Simulation summary

| compound | space group | case | method | remark | result |
|---|---|---|---|---|---|
| orthorhombic Sr-Rh-Ag compound Sr2RhAg | Amm2, #38 | - | r2SCAN | - | states at the Fermi level 0.26 per eV per atom |
| triclinic cesium thallium titanium bromide (Cs2TlTiBr6) | P-1, #2 | - | r2SCAN+U+rVV10 | - | hole mass (at 16° from [10−1]) 4.6 m_e; hole mass (at 16° from a) 5.3 m_e; hole mass (at 9° from the normal to the ac plane) 12 m_e |
| monoclinic In4TlCl2Br3 | C2/m, #12 | - | r2SCAN+rVV10 | - | volume 33.7 Å³/atom |
| monoclinic Ta-W-Mo compound Ta8WMo2 | C2/m, #12 | - | r2SCAN | - | colour CIELAB (L*) 77; colour CIELAB (a*) 0.00; colour CIELAB (b*) 2; colour CIELAB (C*) 2 |
| amorphous Ga12Te88 | - | - | r2SCAN+rVV10 | a learned potential made the glass | harmonic heat capacity (500 K) 0.205 J/(g K); harmonic heat capacity (600 K) 0.205 J/(g K) |
| Sr2Sn3O8 | C2/m | - | r2SCAN | - | energy above hull 20 meV/atom; cohesive energy 5.10 eV/atom; density 5.64 g/cm³; formation energy with spin-orbit coupling -2.316 eV/atom |
| cubic barium strontium tin oxide (Ba4SrSn3O12) | Im-3m, #229 | Mössbauer signal from 119Sn nuclei | r2SCAN | - | isomer shift against CaSnO3 or SnO2 (Sn) 0.25 mm/s; quadrupole splitting (Sn) 1.98 mm/s; field gradient Vzz (Sn) -23.8 ×10²¹ V/m²; field gradient's asymmetry (Sn) 0.00 |
| monoclinic nickel metaphosphate(11-1) slab | C2/c, #15 | O-terminated, with Ni (out of NiO), O, PO, O, O, O, PO, P (out of PO) and O beneath, from the bulk band edges | r2SCAN+U | - | surface electron affinity 4.39 eV |
| orthorhombic copper gold silicide (Cu5Au6Si) | Immm, #71 | - | r2SCAN | - | unscreened plasma energy of free electrons 6.92 eV; least unscreened plasma energy over polarisations 6.48 eV; plasmonic quality −ε1/ε2 at 633 nm 1.7; sunlight absorbed by an opaque piece 23 %; daylight through a 10 nm film 42 %; width of hyperbolic range 0.00 eV |
| tetragonal barium magnesium zinc nitride (Ba2MgZnN) | P4/mmm, #123 | - | SCAN+rVV10 | - | formation energy -0.37 eV/atom |
| Fm-3m Co(100) on P42/mnm SnO2(100) | - | - | r2SCAN+rVV10 with HSE06 band edges | this method failed a lab check: a barrier's change between two metals on one substrate | electron barrier -0.227 eV; hole barrier 3.08 eV |
| tetragonal Bi2YO4F | P4/mmm, #123 | - | r2SCAN + spin-orbit coupling | - | undoped conductivity over relaxation time (a, 900 K) 0.00058 ×10¹⁸ per Ω m s; undoped conductivity over relaxation time (c, 900 K) 0.00063 ×10¹⁸ per Ω m s |